Calculated properties

Co2TcTe4 (space group No. 12) | r2SCAN+rVV10 | cell volume V (14 atoms) 327.9 Å³